Compound; Symmetry; Theory; Remark; Energy to give off H2 [eV per molecule]
Y7Mg2H10; I4/mmm; r²SCAN; the crystal is unstable; 2.35